Computed values

Crystal; Symmetry; Theory; Result
C4O8N8Cl4; P21/c; r2SCAN+rVV10; "energy above the convex hull 821 meV atom⁻¹; atomization energy per atom 3.97 eV atom⁻¹; density 2.16 g/cm³"
CsGeTaS5; P-1; r2SCAN+rVV10; "band-gap shift per unit pressure -141 meV/GPa; computed band-gap deformation potential dE_g/d ln V 2.56 eV; computed slope of the minimum direct gap vs. ln(V/V0) 2.34 eV; bulk modulus of elasticity 18.1 GPa"